Simulation summary

At the r2SCAN+rVV10 level, EuRbS4Si in P212121, no. 19 shows a unit cell volume of 730.8 Å³ and a number of atoms in the cell of 28.
According to PET-OMat-S (machine-learned potential), ordered In0.5Ga0.5N in P-4m2, no. 115 has a volume of the conventional unit cell of 55.25 Å³, a number of atoms in the cell of 4 and a volume per atom of 13.81 Å³.
According to r2SCAN, CaGeO2(O2) in P2/c has a cell volume of 165.0 Å³ and a number of atoms in the cell of 12.
According to HSE06, Ag2AsRbS4 in I-42m, no. 121 has a unit cell volume (Z = 2) of 399.4 Å³.